Q: What does DD-r2SCANH give for CdAl2O4 (P-42m)?
A: The calculated E$_{g}$ is 5.62 eV.